compound & symmetry & system & theory & remark & result & experiment \\
\hline
CsGaCl3 & #2 & - & r²SCAN+rVV10 & - & dNN(Ga–Cl) 2.23 Å; dNN(Cs–Cl) 3.52 Å & - \\
ordered Rb0.5K0.5TlO & #8 & 300 K & r²SCAN & - & lattice thermal conductivity κL 1.6 W/mK; κ_lat without phonon-isotope scattering 1.6 W/mK; phonon thermal conductivity κph in grains of size 100 nm 1.3 W/mK; lattice thermal diffusivity (D_lat) 1.0 mm²/s; CV 1.58 MJ/(m³ K); heat-capacity-weighted mean anharmonic linewidth relative to frequency (%) 5.7 & - \\
V2S & #129 & - & r²SCAN+rVV10 & - & E_exfol 35.6 meV/Å^2; per-atom exfoliation energy 56 meV/atom; N(EF) of the monolayer 0.59 per eV per atom; work function of the layer 4.45 eV; M_tot (monolayer) 0.37 μB per formula unit & - \\
HfZr2Pd3Pt6 & P4/mmm & - & r²SCAN & - & enthalpy of formation -1.06 eV per atom & - \\
Pd9CdIn2 & #164 & - & LDA & - & enthalpy of formation -0.38 eV per atom & - \\
Cs2NaAlH6 & #166 & - & r²SCAN & - & me* (∥ ab) 0.41 m_e; electron effective mass along [001] 0.43 m_e & - \\
cubic titanium disulfide & #227 & negative charge carriers (e⁻) & HSE06 + SOC & - & peak thermoelectric power factor per relaxation time at 300 K 4.0 ×10¹⁰ W/(m K² s); peak thermoelectric power factor per relaxation time at 600 K 11 ×10¹⁰ W/(m K² s); peak thermoelectric power factor per relaxation time at 900 K 23 ×10¹⁰ W/(m K² s) & - \\
Pt3As2Se9 & P31m & - & r²SCAN+D4 & - & volume 24.4 A^3/atom & - \\
a-Si–Zr–O (25 at.% Si, 8.3 at.% Zr and 66.7 at.% O) & - & - & r²SCAN+rVV10 & a learned potential made the glass & vibrational specific heat (harmonic, T = 500 K) 0.796 J/g·K; vibrational specific heat (harmonic, T = 600 K) 0.843 J/g·K & - \\
CaHfNi2 & #123 & - & r²SCAN & - & DOS(EF) (with SOC) 0.59 per eV per atom; cohesive energy per atom with spin-orbit coupling (SOC) 4.58 eV per atom & - \\
(10-11) Ag6CrF12 surface & #148 & - & r²SCAN & - & vacuum work function 6.20 eV & - \\
PaRu2In & Fm-3m & -1.6% biaxial strain in the (001) plane & rVV10 & doubtful: the average over energy may be far from the value at the Fermi level itself, and can even change the other way & density of states within about 0.2 eV of the Fermi energy 0.537 states/eV per atom; mean Fermi velocity ⟨vF⟩ 2.829 10⁵ m/s & - \\
Hg0.375Cd0.625S0.5625Te0.4375/Hg0.4375Mg0.5625S0.1875Se0.8125 heterojunction, pseudomorphic on Hg0.6875Mg0.3125Se(001) & - & - & HSE06 + SOC & - & conduction-band offset (Hg0.4375Mg0.5625S0.1875Se0.8125 minus Hg0.375Cd0.625S0.5625Te0.4375) 0.280 eV; valence-band offset (Hg0.375Cd0.625S0.5625Te0.4375 minus Hg0.4375Mg0.5625S0.1875Se0.8125) 0.600 eV; calculated bandgap of Hg0.375Cd0.625S0.5625Te0.4375 0.683 eV; calculated bandgap of Hg0.4375Mg0.5625S0.1875Se0.8125 1.564 eV & - \\
Fe11Co5 & P4/mmm & - & r²SCAN & - & C11 302 GPa; C12 147 GPa; C13 144 GPa; C33 302 GPa; C44 138 GPa; C66 135 GPa & - \\
ZrFeCoIn & #216 & Ta_Zr, 12.5% Ta substitution & r²SCAN & doubtful: the average over energy may be far from the value at the Fermi level itself, and can even change the other way & density of states within about 0.4 eV of the Fermi energy 0.623 states/eV per atom & - \\
Na2Li2NbO4 & P2/c & - & r²SCAN & - & total magnetic moment per atom 0.00 μB per atom & - \\
CsTlZrF6 & P312 & - & r²SCAN & without LO-TO splitting & highest-frequency Γ mode without LO–TO splitting 563 cm-1 & - \\
Pb2Sb2O7 (lead antimonate) & #46 & - & r²SCAN & - & energy above the ground-state hull 4 meV/atom; cohesive energy of the solid 4.29 eV per atom; density 8.24 g cm⁻³; formation energy per atom including spin-orbit coupling -1.437 eV per atom & - \\
BaCoF4 & Cc & - & r²SCAN+U & - & largest spin magnetic moment in an atom-centered sphere 2.61 μB; energy difference E_non-AM − EAM between the most stable non-altermagnetic and altermagnetic orders -13 meV per magnetic atom & BaCoF4 (phase not stated): ordered moment = 3.4 μB (for Co, 4.7 K, neutron diffraction) \\
Fe9Al15O32 & #5 & - & r²SCAN+U & - & energy above the ground-state hull 5 meV/atom; density 4.31 g cm⁻³ & - \\
Cr2Ti3SiO10 & #5 & - & HSE06 & - & calculated minimum direct band gap 2.52 eV; density 3.85 g cm⁻³; energy relative to competing phases 59 meV/atom & - \\
Rb2Pt(H2O2)(CN)4 & C2/c & - & r²SCAN & - & electron density-of-states effective mass 1.9 m_e; effective density of states in the conduction band at 300 K 6.8e+19 cm^-3; energy separation to the next conduction band 2.32 eV; effective mass of holes 0.57 m_e; density-of-states mass md* for holes 4.2 m_e; VB effective density of states at 300 K 2.2e+20 cm^-3 & - \\
Ca3TeO6 & P21/c & Te on Ca's site, site 2a at 0 0 0, in the growth that favours it most & r²SCAN with HSE06 band edges & further charges may be stable & defect formation energy of the -2 charge state for EF at the valence band edge 11.65 eV & - \\
C4H6ON2S2 & #2 & - & r²SCAN+rVV10 & - & C45 -0.1 GPa; C46 -0.8 GPa; C56 -5.1 GPa & - \\